Simulation summary

crystal & space group & method & cell volume V (24 atoms) [Å³] \\
\hline
C6Al2Cl10N2Te4 & P-1, No. 2 & r2SCAN+D3(BJ) & 596.2 \\